Computed values

At the LDA level, NaLiTaNbO6 [R3] shows a unit cell volume (hexagonal axes) of 329.4 Å³ and a number of formula units Z of 3.
At the r2SCAN+rVV10 level, tetragonal LiYO2 [I41/amd] shows a unit cell volume of 201.8 Å³ and a number of atoms in the cell of 16.
At the r²SCAN level, Li2Hf6Os5Cu2Sb6 [C2] shows a unit cell volume of 768.6 Å³, a number of formula units Z of 2 and a volume per atom of 18.30 Å³.
According to r²SCAN, YAgSiS4 [P21/m] has a unit cell volume (14 atoms) of 316.7 Å³.
At the r²SCAN level, NaCa2Ta2NbN6 [C2/m] shows a unit cell volume of 286.8 Å³, a number of atoms in the cell of 24 and a volume per atom of 11.95 Å³.
According to r²SCAN, Bi3RuTi2O9 [P-3m1] has a unit cell volume of 186.5 Å³ and a number of formula units Z of 1.
According to HSEsol, La3SbSe3 [C2] has a unit cell volume (28 atoms) of 761.3 Å³.
According to r²SCAN, Pd8CuAg5Hg2 [C2/m] has a unit cell volume (32 atoms) of 513.3 Å³.
According to PET-OMat-S (machine-learned potential), Sc2Si [P4/nmm] has a unit cell volume (Z = 2) of 121.9 Å³.
At the r²SCAN level, YAgAu4 [F-43m] shows a unit cell volume (24 atoms) of 468.7 Å³ and a volume per atom of 19.53 Å³.
At the r²SCAN level, Cr2PtB2 [Immm] (remark: not the ground state; doubtful) shows a unit cell volume of 100.6 Å³ and a number of atoms in the cell of 10.
According to LDA, BaSr3Ca2O6 [C2/m] has a unit cell volume of 384.0 Å³ and a number of atoms in the cell of 24.
At the r²SCAN level, Ti2VB4C [P3m1] shows a unit cell volume (8 atoms) of 70.08 Å³.
According to r²SCAN, Sc32CuSb31 [Im-3m] has a unit cell volume of 3013 Å³, a number of atoms in the cell of 128 and a volume per atom of 23.54 Å³.
According to PET-MAD-S 1.6 (machine-learned potential), LuSe [P63/mmc] has a unit cell volume of 178.9 Å³ and a number of formula units Z of 4.
At the PW91 level, A-type Y2O3 shows a unit cell volume of 68.89 Å³, a number of atoms in the cell of 5 and a volume per atom of 13.78 Å³.